Q: What does PET-OMAD-S (machine-learned potential) give for InGa₂Al₂Sb₅ (Cm, No. 8)?
A: The cell volume V is 597.8 Å³, the number of formula units Z is 2 and the volume per atom is 29.89 Å³.

Q: What does LDA give for PtNi₃Ge₂ (P4mm, No. 99)?
A: The conventional cell volume (Z = 1) is 75.38 Å³ and the volume per atom is 12.56 Å³.

Q: What does r²SCAN+rVV10 give for GeMo₂O₇ (P2/c, No. 13)?
A: The volume of the conventional unit cell is 253.0 Å³ and the number of atoms in the cell is 20.

Q: What does r2SCAN give for sphalerite (ZnS)?
A: The unit cell volume is 156.6 Å³ and the number of formula units Z is 4.

Q: What does r2SCAN give for Ni4Cu3Si (I4/mmm)?
A: The unit cell volume (16 atoms) is 172.6 Å³ and the volume per atom is 10.79 Å³.

Task: estimate the r2SCAN result for Fe2CoNiP8 (P1).
Answer: cell volume 156.5 Å³, number of atoms in the cell 12 and volume per atom 13.04 Å³

Q: What does HSE06 give for KSnH (Ama2)?
A: The unit cell volume is 337.9 Å³, the number of atoms in the cell is 12 and the volume per atom is 28.16 Å³.

Q: What does PET-OMat-S (machine-learned potential) give for Ni₂AgIn₂ (P3m1, No. 156)?
A: The volume of the conventional unit cell is 87.57 Å³ and the number of formula units Z is 1.

Q: What does r2SCAN give for Sc₃Ge (P2₁/m, No. 11)?
A: The unit cell volume (8 atoms) is 172.2 Å³ and the volume per atom is 21.53 Å³.

Task: estimate the r2SCAN result for NiZr₄S₈ (P3m1, No. 156).
Answer: unit cell volume 813.5 Å³ and number of formula units Z 3

Task: estimate the r²SCAN+U result for AgWF₈ (P2₁/m, No. 11).
Answer: cell volume 272.2 Å³ and number of atoms in the cell 20

Task: estimate the r2SCAN result for Rh₂PdZn₃ (P4/mmm, No. 123).
Answer: unit cell volume (6 atoms) 80.88 Å³ and volume per atom 13.48 Å³

Task: estimate the PBE result for Cs2AuInBr6 (Fm-3m).
Answer: conventional cell volume 1401 Å³ and number of formula units Z 4

Q: What does r²SCAN+U give for Ba₄AgCu₂FeO₈ (P4₂/mmc, No. 131)?
A: The unit cell volume (Z = 2) is 505.0 Å³ and the volume per atom is 15.78 Å³.

Q: What does r2SCAN give for PtAu (P4/nmm, No. 129)?
A: The volume of the unit cell is 65.41 Å³ and the number of formula units Z is 2.

Q: What does SCAN give for Zr₂MoHfSi₄ (Pm, No. 6)?
A: The volume of the conventional unit cell (8 atoms) is 130.9 Å³ and the volume per atom is 16.36 Å³.